First-principles data

According to DFT (r2SCAN), P on Sn's site in amorphous ZnSnO3 (mean over sites, Fermi level at the valence band's top, against black P and grey Sn) (remark: the same calculation in HSE06 failed its lab check; a learned potential made the glass) has a formation energy in charge state +1 of -2.70 eV. According to r²SCAN+rVV10 with HSE06 band edges, the Sb<sub>Ge</sub> defect in CdCu<sub>2</sub>GeTe<sub>3</sub>S (space group Cm, no. 8) (growth conditions giving the lowest defect formation energy) has a defect formation enthalpy with the Fermi energy at midgap of 0.98 eV. At the r²SCAN+rVV10 level, Fm-3m Co2FeAl(111) on Pnma TlF3(101) (remark: this method failed a lab check: work of separation) shows a work of separation of 4.44 J m⁻². According to DFT (r2SCAN), RhNi<sub>4</sub>Co<sub>3</sub> (space group C2/m, no. 12) has a logarithmic derivative of the magnetic moment with respect to volume of 0.65 and a bulk modulus of 222 GPa. According to DFT (PBEsol), PbNi<sub>9</sub>Fe<sub>2</sub> (space group P4/mmm, no. 123) (lattice parameters set to Fe<sub>2</sub>Ni<sub>9</sub>Ge values) has an elastic modulus C<sub>13</sub> of 223.8 GPa, an elastic modulus C<sub>33</sub> of 348.9 GPa, an elastic modulus C<sub>44</sub> of 133.0 GPa, a largest local spin magnetic moment μ<sub>spin</sub> of 2.798 μB, a ν<sub>H</sub> of 0.327 and an aggregate compressional wave velocity V<sub>P</sub> of 6.164 km/s. According to vdW-DF-cx, MgHf3N4 (space group Pm-3m) has an enthalpy of formation of -2.0 eV atom⁻¹. According to PET-OMat-S (machine-learned potential), HgCd<sub>2</sub>BeMg<sub>2</sub>S<sub>6</sub> (space group Pm, no. 6) (remark: without LO-TO splitting) has a highest-frequency Γ mode without LO–TO splitting of 519 cm^-1. At the r²SCAN+rVV10 level, NaSnSbTe3 (space group P3m1) shows a m<sub>h</sub> (∥ ab) of 0.51 m_e and a c-axis hole effective mass of 0.72 m_e. At the r²SCAN+U level, Fe3Cr2Si3O12 (space group Cc) shows a J<sub>s</sub> of 1.05 T. At the r²SCAN+rVV10 level, As4O5Cl2 (space group P21/c) shows a Bader partial charge averaged over As sites of 1.80 e, a Bader partial charge averaged over O sites of -1.21 e and a Bader partial charge averaged over Cl sites of -0.56 e. According to SevenNet-0 (machine-learned potential), Mg2AuCu3 (space group R-3m) has a lowest optical-branch frequency at the BZ center (negative for an imaginary mode) of 56.77 cm^-1. According to DFT (r2SCAN), BaPtGe (space group Pnma) has a volume-normalised absorption cross-section of a small spherical particle in water over 400–700 nm of 23 μm²/μm³ and a volume-normalised absorption cross-section of a small spherical particle in water over 700–1350 nm of 5.2 μm²/μm³. According to r²SCAN+rVV10, RhTe2 (space group Pa-3) has a mass density of 8.78 g cm⁻³, a signed distance to the hull of all other phases (positive above) of 25 meV per atom, an atomisation energy per atom of 4.06 eV atom⁻¹ and a D(E<sub>F</sub>) of 0.65 per eV per atom. Experimentally, it has a density of 8.89 g/cm³ (pyrite, polycrystal, X-ray density from lattice parameter). At the DFT (r2SCAN) level, the Sn<sub>Ga</sub> defect (12-fold site) in Ga<sub>5</sub>IrZr<sub>3</sub> (space group P31m, no. 157) (1/15 substitution) shows a lattice parameter along the a axis of 6.730 Å, a c-axis length of 4.047 Å, an average distance from the dopant site to its 12 nearest neighbors of 2.953 Å and an atomic volume change ΔΩ/Ω<sub>0</sub> of 1.535 %. At the r²SCAN shifted to the HSE06 gap level, Zn<sub>3</sub>Tl<sub>4</sub>F<sub>10</sub> (space group I4/mmm, no. 139) shows a long-wavelength refractive index of 1.84, an electronic contribution to the dielectric constant of 3.40, a refractive index n (λ = 589 nm) of 1.88, a long-wavelength Δn of 0.003, an optical anisotropy Δn (589 nm) of 0.004 and a V<sub>d</sub> of 29. At the DFT (r2SCAN) level, Cu5Si2Se7 (space group C2) shows a calculated bandgap energy of 0.0 eV.